compound & space group & system & functional & remark & result \\
\hline
Ta3Zr & #225 & - & WC & - & electronic density of states near the Fermi level (within about 0.2 eV) 1.558 states/eV per atom; average Fermi velocity 4.742 10⁵ m/s \\
AgTaCl6 & R-3 & at 1 GPa & rev-vdW-DF2 & without LO-TO splitting & ω_max(Γ) 374 1/cm \\
C4H9N & P21/c & +2.25% shear strain between [100] and [010] & rev-vdW-DF2 & doubtful: the cell may not be fully relaxed & direction-averaged hole mass mh (harmonic mean) 3.360 m0 \\
CsFSe2Zr & #11 & - & r2SCAN+rVV10 shifted to the HSE06 gap & - & calculated excess of the optical onset over the energy gap 0.21 eV; direct-transition absorption onset at α = 10 × 10⁴ cm⁻¹ 2.33 eV; direct optical absorption coefficient α at λ = 589 nm 0.16 per μm; ideal PCE at 0.5 μm absorber thickness (direct transitions only) 16.4 % \\